MoRh6Sc in P4/mmm, tetragonal | DFT (r2SCAN) | ΔE_hull 0.0 meV per atom | atomization energy per atom 5.77 eV per atom | density of states at the Fermi level 0.55 per eV per atom | bare Sommerfeld coefficient 10.40 mJ/(mol K²) | density ρ 10.96 g/cc
Mn5Rh in Amm2 | DFT (r2SCAN) | ΔE_hull 37 meV per atom | atomization energy per atom 3.78 eV per atom | density of states at the Fermi level 0.63 per eV per atom | bare Sommerfeld coefficient 8.94 mJ/(mol K²) | density ρ 7.33 g/cc
GeSc in Pnma, orthorhombic | DFT (r2SCAN) | ΔE_hull 13 meV per atom | atomization energy per atom 4.84 eV per atom | density of states at the Fermi level 0.42 per eV per atom | bare Sommerfeld coefficient 1.96 mJ/(mol K²) | density ρ 5.13 g/cc
FeY3 in Cmcm, orthorhombic | DFT (r2SCAN) | ΔE_hull 103 meV per atom | atomization energy per atom 4.16 eV per atom | density of states at the Fermi level 0.70 per eV per atom | bare Sommerfeld coefficient 6.60 mJ/(mol K²) | density ρ 4.91 g/cc
Al14Cu3Se24 in Cm, monoclinic | DFT (r2SCAN) | ΔE_hull 70 meV per atom | atomization energy per atom 3.82 eV per atom | density of states at the Fermi level 0.23 per eV per atom | bare Sommerfeld coefficient 22.6 mJ/(mol K²) | density ρ 4.70 g/cc
Al2Pd8Se in C2/m, monoclinic | DFT (r2SCAN) | ΔE_hull 28 meV per atom | atomization energy per atom 4.39 eV per atom | density of states at the Fermi level 0.39 per eV per atom | bare Sommerfeld coefficient 10.1 mJ/(mol K²) | density ρ 9.76 g/cc
TlMnFeS3 in P-1 | DFT (r2SCAN) | ΔE_hull 62 meV per atom | atomization energy per atom 3.84 eV per atom | density of states at the Fermi level 0.35 per eV per atom | bare Sommerfeld coefficient 4.92 mJ/(mol K²) | density ρ 4.95 g/cc | SOC-corrected formation energy -0.673 eV per atom
InPdTh in P-62m, hexagonal | DFT (r2SCAN) | ΔE_hull 0.0 meV per atom | atomization energy per atom 4.96 eV per atom | density of states at the Fermi level 0.48 per eV per atom | bare Sommerfeld coefficient 3.39 mJ/(mol K²) | density ρ 10.76 g/cc | SOC-corrected formation energy -0.822 eV per atom